Formula	Symmetry	System	Functional	Remark	Result	measured
SeS (selenium monosulfide)	C2	-	r²SCAN+rVV10	-	me* 0.72 m₀	-
ordered Mg0.5Hg0.5Se	Cm	-	r²SCAN+SOC	The undoped crystal's own electrons and holes change the coefficient by 10 μV/K or more up to 10¹⁸ per cm³ at 900 K, and the second set's often at heavier doping and lower temperature too. Those values hang on the gap, and on giving electrons and holes the same relaxation time. r2SCAN usually makes a gap too narrow. HSE06 gives these bands a gap of 1.43 eV	intrinsic conductivity normalised by the scattering time τ along the axis of highest σ at 600 K 0.00030 ×10¹⁸ per Ω m s; intrinsic conductivity normalised by the scattering time τ along the axis of highest σ at 900 K 0.015 ×10¹⁸ per Ω m s; undoped electrical conductivity over relaxation time along the second principal axis at 600 K 0.00022 ×10¹⁸ per Ω m s; undoped electrical conductivity over relaxation time along the second principal axis at 900 K 0.011 ×10¹⁸ per Ω m s; undoped σ/τ along the least conducting axis at 600 K 0.00021 ×10¹⁸ per Ω m s; undoped σ/τ along the least conducting axis at 900 K 0.010 ×10¹⁸ per Ω m s	-
AuRh2La2	P4/mbm	-	SevenNet-l3i5 (machine-learned potential)	-	incompressibility 87 GPa	-
CuZr2Hf	P4/mmm	-	r²SCAN	-	shortest Zr–Cu bond length 2.86 Å; shortest Hf–Zr bond length 3.15 Å	-
MgRbH2F	P4/mmm	-	SOGGA11	-	wavenumber of the lowest-lying optical phonon at the Brillouin zone centre (negative if imaginary) 109.2 cm^-1; mean clamped-ion dielectric constant 2.917; n∞ (orientational average) 1.708; refractive index difference ne − no -0.131	-
MnZnBaF7	P2_1/c	-	HSE	-	calculated electronic band gap 3.62 eV	-
KAlSi3O8	P-1	-	HSE	-	calculated smallest direct band-gap energy Eg,dir 6.91 eV; calculated band gap with SOC 6.83 eV	-
BaRh2Cu	R3m	-	r²SCAN	-	total magnetic moment per atom 0.00 μB/atom	-
zincblende gallium(III) phosphide	-	Ru interstitial migration, q=+2	r²SCAN	At the highest saddle the closed shell isn't the lowest electronic state; If the spin changes on the way, to 2 unpaired electrons, the barrier in r2SCAN in the smaller cell could be as low as 1.57 eV	3D migration barrier 1.69 eV	-
P(010)/InF3(0001) heterojunction	-	-	r²SCAN+rVV10 with HSE06 band edges	-	valence band offset Ev(film) − Ev(substrate) 5.48 eV; conduction band offset Ec(film) − Ec(substrate) -0.56 eV	-
AlN(10-10)/CaSO4(001) heterojunction	-	-	r²SCAN+rVV10 with HSE06 band edges	-	valence band offset Ev(film) − Ev(substrate) 2.12 eV; conduction band offset Ec(film) − Ec(substrate) -0.457 eV	-
Mn4Bi2O9	C2/c	-	HSE	-	calculated electronic band gap 2.00 eV	-
PuPaTl2Se4	P2/m	-	r²SCAN+rVV10	-	Se 4p projected DOS at the Fermi level (states/eV per Se atom) 0.028	-
scheelite lutetium orthovanadate	-	-	r²SCAN	-	Lu-projected ⟨ωph⟩ 124 cm^-1; V-projected ⟨ωph⟩ 405 cm^-1; O-projected ⟨ωph⟩ 449 cm^-1	-
Mo2WTe6	P3m1	-	r²SCAN+rVV10 shifted to the HSE06 gap	-	long-wavelength limit of the optical refractive index n∞ 3.76; optical dielectric constant 14.1; optical constant n at 589 nm 4.59; long-wavelength refractive-index anisotropy 0.820; birefringence at a wavelength of 589 nm 1.198; direct absorption edge (α = 1 μm⁻¹) 1.43 eV	-
BaBi2Mo4O16	C2/c	neutral Mo vacancy, site 8f at 0.0 0.26 0.85, Mo-rich	r²SCAN	-	E_form 10.80 eV	-
Ca4As2S(100) surface	I-42d	half a plane of Ca termination above As, from the bulk band edges	HSE	-	E_vac − E_VBM 3.90 eV	-
GaO (gallium monoxide)	Immm	temperature: 300 K	r²SCAN	-	phononic part of the thermal conductivity 15 W/(m·K); κL (isotopically pure) 15 W/(m·K); lattice thermal conductivity including grain-boundary scattering (100 nm grains) 7.6 W/(m·K); lattice thermal diffusivity 6.0 mm²/s; ρc_v 2.47 MJ/(m³ K); heat-capacity-weighted anharmonic linewidth-to-frequency ratio in percent 4.1	-
Sr4P2O(001)/CaO(100) heterojunction	-	-	r²SCAN+rVV10 with HSE06 band edges	-	valence band offset Ev(film) − Ev(substrate) 2.49 eV; conduction band offset Ec(film) − Ec(substrate) -0.915 eV	-
Pt6Sr2GeAs	C2/m	-	r²SCAN	-	atomic volume 21.0 Å³/atom	-
PtBaP	P2_1/c	-	r²SCAN+rVV10	-	enthalpy of formation -1.23 eV atom⁻¹	-
BaIrIn	C2/m	-	r²SCAN	-	DOS at EF 0.57 per eV per atom	-
AlZr3	I4/mmm	-	r²SCAN	-	Zr 4d projected DOS at the Fermi level (states/eV per Zr atom) 0.97; Al 3p projected DOS at the Fermi level (states/eV per Al atom) 0.39	-
SrNi6As2	P4/mmm	-	r²SCAN	-	L* 80; CIELAB a* 1; b* 10; CIELAB chroma 10	-
wurtzite cuprous iodide	-	-	r²SCAN+rVV10	-	shear elastic modulus 15.5 GPa; E 41.9 GPa; Poisson coefficient 0.35; mass density 5.92 g/cm3; modulus of hydrostatic compression 47.2 GPa; universal anisotropy factor AU 0.35	CuI (F-43m): bulk modulus = 35.5 GPa; CuI (marshite, F-43m): density = 5.6 g/cm³ (given as specific gravity)
GdSO5H	P2_1/c	-	HSE	-	calculated smallest direct band-gap energy Eg,dir 7.68 eV	-
RuCo5Cu2	Immm	+3% shear strain between [001] and [100]	r²SCAN	-	near-Fermi-level density of states (DOS, window half-width ≈ 0.2 eV) 0.755 states/eV per atom; spin polarization around the Fermi energy -52.41 %; highest spin moment of any atom 1.971 μ_B; E_strained − E_unstrained 3.709 meV atom⁻¹; shear stress 3.418 GPa	-
SnCdMg2Se4	C2	-	r²SCAN	-	enthalpy of formation -0.94 eV atom⁻¹	-
CsBrF2	C2/m	-	PBEsol+D3(BJ)	-	calculated electronic band gap 3.12 eV	-
amorphous Hf68Zr23Al9 oxide	-	-	r²SCAN+rVV10	a learned potential made the glass	ρ 8.02 g/cm3	-
Au3Sb2F18	P2_1/c	-	r²SCAN+rVV10	-	antiferromagnetic transition temperature 9.1 K; magnetic transition temperature (MFA) 22 K; θCW -22 K; energy span of the magnon dispersion 11 meV; maximum spin-wave velocity 8.4 km/s	-
1T-germanium diiodide	-	-	r²SCAN+rVV10 and r²SCAN	-	electron Fröhlich parameter αe 1.75; stabilisation energy of the electron polaron 31 meV; conduction-band polaron mass 0.45 m₀; valence-band Fröhlich constant 3.75; E_bind of the hole polaron 69 meV; effective LO phonon energy ħω_LO 18 meV	-